Q: What does DFT (PBE) give for LaPtIn (No. 62)?
A: The unit cell volume is 291.7 Å³ and the number of atoms in the cell is 12.

Q: What does r2SCAN+rVV10 give for Tl4RhSbCl12 (No. 123)?
A: The unit cell volume (Z = 1) is 465.5 Å³.

Q: What does r2SCAN+U give for Ti3O4 (No. 136)?
A: The unit cell volume is 300.7 Å³, the number of formula units Z is 4 and the volume per atom is 10.74 Å³.

Q: What does DFT (PBE) give for rocksalt lanthanum monotelluride?
A: The unit cell volume (8 atoms) is 272.6 Å³.

Q: What does DFT (r2SCAN) give for SrZn3Al2 (P6/mmm)?
A: The unit cell volume is 113.8 Å³ and the number of atoms in the cell is 6.

Q: What does hybrid DFT (HSE06) give for FePdRhGe (F-43m)?
A: The unit cell volume (Z = 4) is 223.1 Å³.

Task: estimate the rVV10 result for RuOCl2 (No. 71).
Answer: unit cell volume 148.6 Å³ and number of atoms in the cell 8

Q: What does DFT (r2SCAN) give for Cr2FeB2 (Immm)?
A: The unit cell volume (Z = 2) is 89.30 Å³.

Q: What does DFT (PBEsol) give for LiRhIn2 (No. 225)?
A: The unit cell volume is 265.5 Å³ and the number of atoms in the cell is 16.

Task: estimate the PET-OMat (a learned potential that was trained on PBE), at its own relaxed structure and not DFT's result for cubic iron disulphide.
Answer: unit cell volume 156.4 Å³ and number of atoms in the cell 12

Task: estimate the DFT (r2SCAN) result for tantalum diselenide (No. 194).
Answer: unit cell volume 153.9 Å³ and number of formula units Z 2

Task: estimate the DFT (PBEsol) result for YNi2Si2 (No. 139).
Answer: unit cell volume (Z = 2) 145.6 Å³ and volume per atom 14.56 Å³

Task: estimate the optB88-vdW result for L12 ScPd3 (No. 221).
Answer: unit cell volume 64.19 Å³ and number of atoms in the cell 4

Q: What does M06-SX give for Ba3Au2Zn2As4 (No. 164)?
A: The unit cell volume is 288.6 Å³ and the number of atoms in the cell is 11.

Q: What does r2SCAN+rVV10 give for Ni3FeV4Te8 (Pm)?
A: The unit cell volume is 357.0 Å³ and the number of formula units Z is 1.

Task: estimate the DFT (PBEsol) result for TaTi2VSi4 (No. 25).
Answer: unit cell volume 113.8 Å³ and number of atoms in the cell 8